DFT results

crystal	symmetry	functional	distance to the convex hull [meV/atom]	cohesive energy [eV/atom]	DOS(E_F) [per eV per atom]	bare electronic specific heat coefficient γ [mJ/(mol K²)]	calculated density [g/cm^3]
Rh5Gd2B4	Fmmm	DFT-r2SCAN	0.0	6.22	0.28	7.2	9.67